First-principles data

DFT (r2SCAN) gives Mg2In in P-1 an imaginary dielectric function ε_2 (interband only) at 0.5 eV of 116, an imaginary dielectric function ε_2 (interband only) at 0.75 eV of 61, an imaginary dielectric function ε_2 (interband only) at 1 eV of 39, an imaginary dielectric function ε_2 (interband only) at 1.25 eV of 49, an imaginary dielectric function ε_2 (interband only) at 1.5 eV of 42 and an imaginary dielectric function ε_2 (interband only) at 2 eV of 18.

DFT (r2SCAN) gives Y8NSe4S3 in R-3m an intraband plasma frequency of 2.82 eV, a Fermi-surface rms average of v_F of 4.17 ×10⁵ m/s, a ρ_0 × λ of 29.4 ×10⁻¹⁶ Ω m², an ω_p,min of 2.28 eV, a highest plasma frequency ω_p in any direction of 3.05 eV and a ρ_0λ along the best axis of 26.0 ×10⁻¹⁶ Ω m².

DFT (r2SCAN) gives Rh3V2 in #71 a real part ε_1 of the complex permittivity for 633 nm light of 12 and an optical dielectric constant (imaginary part, 633 nm) of 53.

hybrid DFT (HSE06) gives In2N4ScY in #139 (8 GPa) (remark: without LO-TO splitting) a top zone-centre optical mode of 541 cm^-1.

DFT (r2SCAN) predicts that Ga2Mg5Sn2 in #64 has a DOS(E_F) of 0.37 per eV per atom.

PET-MAD-S 1.6 (machine-learned potential) predicts that Au4In2La in #139 has a formation energy from the elements of -0.53 eV atom⁻¹.

PET-OMat-S (machine-learned potential) predicts that C3Cr2Ta4 in #156 has a lowest optical phonon frequency at Γ (imaginary shown as negative) of 42.64 cm^-1.

DFT (r2SCAN) gives BeRh in #221 a real part ε_1 of the complex permittivity for 633 nm light of -11 and an optical dielectric constant (imaginary part, 633 nm) of 6.3.

DFT (r2SCAN) gives MoTi4 in #87 a second-order elastic constant C11 of 165 GPa, a second-order elastic constant C12 of 103 GPa, a second-order elastic constant C13 of 86.5 GPa, a second-order elastic constant C33 of 210 GPa, a second-order elastic constant C44 of 42.4 GPa and a second-order elastic constant C66 of 41.5 GPa.

r²SCAN+U predicts that CoF6Li2Zn in #146 has a magnetization of 0.34 T.

DFT-PBEsol gives Sn4V in #121 ([100] axis strained uniaxially by +1%) (remark: doubtful) a largest on-site spin moment of 1.259 μ_B.

DFT (r2SCAN) predicts that GaMg5Sn6 in #65 has a real part ε_1 of the complex permittivity for 633 nm light of -23 and an optical dielectric constant (imaginary part, 633 nm) of 24.